Simulation summary

Na2BeF4 (P21/c) | r2SCAN | conduction-band Fröhlich electron–phonon coupling constant: 4.68 | electron polaron binding energy Ep: 257 meV | electron polaron effective mass: 2.1 m0 | effective longitudinal optical phonon frequency: 51 meV
Cd3BeS4 (I-42m) | r2SCAN | electron mass m* in the basal (ab) plane: 0.21 m0 | c-axis electron effective mass: 0.23 m0
Cu2SnSTe2 (Imm2) | PBEsol | atomic volume: 25.0 Å³ per atom
Ni3P(110) (I-4) on ZrCoBi(110) (F-43m) | r2SCAN+rVV10 (remark: this method failed a lab check: work of separation) | ideal work of separation (W_sep): 2.48 J/m²
Tl2H2Se (C2/m) | r2SCAN+rVV10 | energy above the hull (EAH): 65 meV atom⁻¹ | cohesion energy: 2.61 eV atom⁻¹ | crystal density: 5.75 g cm⁻³ | formation energy with SOC: -0.151 eV atom⁻¹
double perovskite Ba2MgWO6, (100) surface, O-terminated, with 2 Ba beneath, from the bulk band edges | r2SCAN | VBM depth below vacuum: 4.24 eV
Ho5Pd2In4 (Pbam) | r2SCAN | 44 component of the elastic stiffness tensor in Voigt notation: 43.0 GPa | 55 component of the elastic stiffness tensor in Voigt notation: 52.2 GPa | 66 component of the elastic stiffness tensor in Voigt notation: 41.9 GPa
Sc2MnRu3 (P-3m1) | rVV10+SOC | DOS within ~0.2 eV of EF: 0.787 states/eV per atom | largest single-site spin moment (m_max): 2.618 μ_B | largest single-atom μ_orb (magnitude): 0.045 μ_B
LaY2Cu4Ge4 (Immm) | r2SCAN | average atomic basin volume of lanthanum from Bader analysis: 21.2 Å3 | average atomic basin volume of yttrium from Bader analysis: 15.3 Å3 | average atomic basin volume of copper from Bader analysis: 15.2 Å3 | average atomic basin volume of germanium from Bader analysis: 22.0 Å3
ZnSnSi2O6 (C2/c) | r2SCAN shifted to the HSE06 gap | lowest photon energy with direct absorption coefficient α_dir ≥ 1 μm⁻¹: 4.36 eV | calculated offset of the absorption onset above the band gap: 0.10 eV | lowest photon energy with direct absorption coefficient α_dir ≥ 10 μm⁻¹: 4.44 eV | coefficient of direct absorption for 589 nm light: 0.00 per μm | theoretical maximum power conversion efficiency of a 0.5 μm thick solar cell from direct absorption: 0.0 %
C9H10NO12Tb (P-1) | r2SCAN+rVV10 | nitrogen 2p occupation number per atom: 3.3 | VBM-referenced center of mass of the occupied N 2p partial DOS: -3.58 eV | hydrogen 1s occupation number per atom: 0.4 | VBM-referenced center of mass of the occupied H 1s partial DOS: -6.40 eV | terbium 5d occupation number per atom: 1.2 | VBM-referenced center of mass of the occupied Tb 5d partial DOS: -3.55 eV
NaErO2 (C2/c), Er interstitial (Er_i), Δμ at the growth limit of lowest defect ΔHf | r2SCAN with HSE06 band edges (remark: further charges may be stable) | formation energy E_f of the defect with charge +3 for a Fermi level at the top of the valence band: -8.48 eV
KMnIrO6 (P312) | r2SCAN | largest local spin moment inside an integration sphere: 2.30 μ_B
BaMnIrO6 (P312), (0001) surface, terminated by half a layer of Ba, with 3 O beneath, from the bulk band edges | r2SCAN+U | VBM depth below vacuum: 3.05 eV
Cs2Ru2OF10 (P2/c) | r2SCAN | atomic volume: 17.3 Å³ per atom
C9H11MnN9O2 (C2/c) | r2SCAN+rVV10 | saturation magnetic polarisation Js: 0.19 T